First-principles data

At the PBEsol level, Sr2Rh2Ni [Immm] shows a unit cell volume of 210.1 Å³, a number of atoms in the cell of 10 and a volume per atom of 21.01 Å³.
At the PBEsol level, Pd₇PtB₄ [Cm, No. 8] shows a cell volume of 299.3 Å³ and a number of atoms in the cell of 24.
According to r²SCAN, MgC [Fm-3m] has a conventional cell volume of 99.20 Å³ and a number of formula units Z of 4.
According to HSE06+D3, Sn₂GeS₆ [P3̄1m, No. 162] has a cell volume of 187.7 Å³, a number of formula units Z of 1 and a volume per atom of 20.86 Å³.
At the PBEsol level, Sc4BiTe3 [Pmm2] shows a unit cell volume (8 atoms) of 201.7 Å³ and a volume per atom of 25.21 Å³.
At the optB88-vdW level, AgAl₂AsSe₂ [I4̄m2, No. 119] shows a volume of the unit cell (Z = 2) of 298.8 Å³.
According to SevenNet-l3i5 (machine-learned potential), SnSi3 [Pmn21] has a volume of the unit cell of 192.3 Å³ and a number of atoms in the cell of 8.
According to PET-OMAD-S (machine-learned potential), spinel magnesium orthogermanate has a cell volume V (Z = 8) of 565.7 Å³.
According to r²SCAN, Hf₂W [I4/mmm, No. 139] has a volume of the conventional unit cell (Z = 2) of 119.5 Å³ and a volume per atom of 19.92 Å³.
According to PBE, W3SiGe5 [Fmm2] has a cell volume (Z = 4) of 544.8 Å³ and a volume per atom of 15.13 Å³.
At the LDA level, SbBN₂ [P3̄m1, No. 164] shows a volume of the unit cell of 106.3 Å³, a number of atoms in the cell of 8 and a volume per atom of 13.29 Å³.
According to r2SCAN+rVV10, alpha-dilanthanum trisulfide has a unit cell volume (20 atoms) of 498.8 Å³.
According to PET-OMat-S (machine-learned potential), Mg₃HgTeSe₃ [R3m, No. 160] has a volume of the conventional unit cell (hexagonal axes) of 708.8 Å³ and a number of formula units Z of 3.
At the r²SCAN level, Li₈Pd₅H₆ [I4/mmm, No. 139] shows a volume of the unit cell of 393.3 Å³ and a number of atoms in the cell of 38.
At the r²SCAN level, sodium pyrosulphate [P1̄, No. 2] shows a cell volume V of 550.4 Å³, a number of atoms in the cell of 44 and a volume per atom of 12.51 Å³.
According to r2SCAN+rVV10, BaLa₂S₄ [I4̄2d, No. 122] has a unit cell volume of 709.2 Å³ and a number of formula units Z of 4.
According to r²SCAN, HfVMn₄ [R3m, No. 160] has a volume of the unit cell (hexagonal axes) of 267.3 Å³ and a number of formula units Z of 3.
According to PBEsol, HfGeO4 [P4/mmm] has a conventional cell volume of 59.66 Å³, a number of formula units Z of 1 and a volume per atom of 9.943 Å³.
According to PBE, SmCu2Ge2 [I4/mmm] has a cell volume of 175.1 Å³ and a number of formula units Z of 2.
At the SevenNet-l3i5 (machine-learned potential) level, K₂O₆BrCl [Cm, No. 8] shows a unit-cell volume of 362.5 Å³, a number of atoms in the cell of 20 and a volume per atom of 18.13 Å³.
At the PBE level, TaWC₂ [Pmm2, No. 25] shows a unit cell volume (Z = 1) of 44.27 Å³ and a volume per atom of 11.07 Å³.
According to LDA, TaNb₃C₄ [Pm3̄m, No. 221] has a cell volume V of 86.04 Å³ and a number of formula units Z of 1.
At the r²SCAN level, K₂Pd₆Si [Fm3̄m, No. 225] shows a conventional cell volume of 657.7 Å³ and a number of formula units Z of 4.
At the r²SCAN level, K₂CuCdF₆ [P4/mmm, No. 123] shows a volume of the unit cell (Z = 1) of 148.8 Å³.
At the r2SCAN+rVV10 level, AgGe₃Te₄ [Pm, No. 6] shows a cell volume of 205.8 Å³ and a number of formula units Z of 1.
At the r2SCAN+rVV10 level, Mg₄PCl₅ [C2/m, No. 12] shows a cell volume of 420.2 Å³, a number of atoms in the cell of 20 and a volume per atom of 21.01 Å³.
According to SOGGA11, MgSc₃Ru₆Ni₂ [R3m, No. 160] has a unit cell volume (hexagonal axes, Z = 3) of 569.2 Å³ and a volume per atom of 15.81 Å³.
At the r²SCAN level, Y₃O₂N [Pnma, No. 62] shows a volume of the unit cell (Z = 4) of 337.0 Å³.
According to optB88-vdW, CsRbAuP [P2₁/m, No. 11] has a unit cell volume (Z = 2) of 262.7 Å³ and a volume per atom of 32.84 Å³.
According to r2SCANh, MgAl6P4Te4 [F-43m] has a unit-cell volume (Z = 4) of 1522 Å³.
According to LDA, carbon dioxide [P4₃2₁2, No. 96] has a unit-cell volume of 87.36 Å³ and a number of atoms in the cell of 12.
At the PBEsol level, La2Cu5Au [Amm2] shows a volume of the unit cell of 301.3 Å³ and a number of formula units Z of 2.